Simulation summary

Task: estimate the HSE06 result for C6H6CdN10O2S (010) [P-1] (outermost layer H, subsurface a half-occupied layer of H and O, from the bulk band edges).
Answer: surface ionization potential 6.05 eV

Q: What does r2SCAN+rVV10 give for the (010) surface of CsGaTe2 [C2/c]?
A: The surface ionization potential is 4.47 eV.

Task: estimate the r2SCAN+rVV10 result for V2O5 (001) [Pnma] (outermost layer V, subsurface 2 O (out of VO2), O, V (out of VO2) and 2 O, from the bulk band edges).
Answer: surface ionization potential 8.40 eV

Q: What does HSE12s give for a neutral Ge antisite on the I site (Ge_I) (next to 1 Ge and 2 Sr) in a sheet of SrGe2I6 (27-atom cell) (remark: doubtful)?
A: The ionization potential is 5.84 eV.

Q: What does HISS give for the (100) surface of SrGaAlSe4 [P4/nbm] (11.5 Å film)?
A: The surface ionization potential is 7.00 eV.

Q: What does HSE06 give for the (0001) surface of YOCl [R-3m] (ending in Cl over Y, from the bulk band edges)?
A: The surface ionization potential is 8.86 eV.

Q: What does r²SCAN give for the (100) surface of quadruple perovskite CaCu3Mn4O12 [Im-3] (ending in 2 O over 2 O and 4 Mn, from the bulk band edges)?
A: The surface ionization potential is 6.34 eV.

Task: estimate the r2SCAN+rVV10 result for Ca2V2O7 (100) [P-1].
Answer: surface ionization potential 7.12 eV

Task: estimate the mBEEF result for Sc2Ga3AlN6 (100) [C2/m] (13.6 Å film).
Answer: surface ionization potential 4.42 eV

Q: What does r2SCAN+U give for Sr3MnSn2O9 (01-11) [P-3m1] (outermost layer MnSn2O6, subsurface Sr3O3, from the bulk band edges)?
A: The surface ionization potential is 5.88 eV.

Q: What does r2SCAN+rVV10 give for KZnScTe3 (010) [Cmcm]?
A: The surface ionization potential is 3.14 eV.

Task: estimate the HSE06 result for chalcopyrite MgSiP2 (110) (outermost layer P, subsurface MgSi, from the bulk band edges).
Answer: surface ionization potential 5.90 eV

Task: estimate the r²SCAN result for CoPTe (100) [Pca21] (8.7 Å film).
Answer: surface ionization potential 4.71 eV

Q: What does r²SCAN give for CuZn2IrO6 (10-2) [P21/c] (outermost layer a half-occupied layer of Cu, subsurface O, from the bulk band edges)?
A: The surface ionization potential is 6.02 eV.

Task: estimate the PBEsol result for BaSrPtO3 (100) [C2/m] (6.5 Å film).
Answer: surface ionization potential 2.19 eV

Q: What does HSE06 give for Ga4TiO8 (20-1) [C2/m] (outermost layer O, subsurface Ga, from the bulk band edges)?
A: The surface ionization potential is 9.89 eV.

Q: What does r2SCAN+rVV10 give for stannite Cu2HgSiTe4 (001) (outermost layer a half-occupied layer of Cu, subsurface 2 Te, from the bulk band edges)?
A: The surface ionization potential is 4.55 eV.

Task: estimate the r²SCAN result for Mn2Fe(CN)6 (10-11) [P-31m] (outermost layer a half-occupied layer of N, subsurface C, a half-occupied layer of N and MnC, from the bulk band edges).
Answer: surface ionization potential 8.47 eV

Q: What does HSE06 give for SrSc2S4 (001) [Pnma] (outermost layer S, subsurface Sr, from the bulk band edges)?
A: The surface ionization potential is 6.14 eV.

Task: estimate the r2SCAN+rVV10 result for half-Heusler ThRhSb (111) (outermost layer Th, subsurface Rh, from the bulk band edges).
Answer: surface ionization potential 2.98 eV

Q: What does HSE06 give for PbTi2O6 (10-1) [C2/m] (outermost layer O, subsurface O and Ti, from the bulk band edges)?
A: The surface ionization potential is 8.20 eV.

Q: What does HSE06 give for the (103) surface of BaLuCuFeO5 [P4mm] (ending in O over Cu, half a plane of O and LuO, from the bulk band edges)?
A: The surface ionization potential is 6.46 eV.

Q: What does PBEsol give for HfO2 (100) [Pmn21] (6.8 Å film)?
A: The surface ionization potential is 5.76 eV.

Q: What does HSE06 give for YSc3O6 (110) [Ia-3] (outermost layer O, subsurface ScO, O and 2 Y, from the bulk band edges)?
A: The surface ionization potential is 5.88 eV.

Task: estimate the LDA result for a two-dimensional (2D) nanosheet of C3NH5Br [P-1] (1 layer).
Answer: surface ionization potential 7.03 eV

Q: What does HSE06+D3 give for a sheet of Sb2S2Te (two layers, parallel, S over Te)?
A: The ionization potential is 6.16 eV.

Task: estimate the r²SCAN result for SrCaOBrCl (001) [C2/m].
Answer: surface ionization potential 5.71 eV

Task: estimate the r2SCAN+rVV10 result for RbSm(CO3)2 (001) [C2/c] (remark: 4f levels left out).
Answer: surface ionization potential 6.51 eV

Task: estimate the HISS result for Fr2NaInF6 (110) [Fm-3m] (6.4 Å film).
Answer: surface ionization potential 9.53 eV

Q: What does HSE06 give for the (001) surface of Cs2NaMnF6 [C2/m] (ending in half a plane of Na over F, from the bulk band edges)?
A: The surface ionization potential is 4.72 eV.

Task: estimate the r2SCAN+rVV10 result for Nb3I6F (010) [Cmce].
Answer: surface ionization potential 5.10 eV

Task: estimate the HSE06 result for double perovskite Ba2DyNbO6 (100) (outermost layer O, subsurface 2 Ba, from the bulk band edges) (remark: 4f levels left out).
Answer: surface ionization potential 4.96 eV